OsGd₃ (Pnma, no. 62), Mössbauer hyperfine parameters of 189Os by r²SCAN -> isomer shift against a source of ¹⁸⁹Ir (Os) -2.30 mm/s
OsSr₂N₄ (P2₁/m, no. 11), Mössbauer hyperfine parameters of 189Os by r²SCAN -> isomer shift against a source of ¹⁸⁹Ir (Os) -3.70 mm/s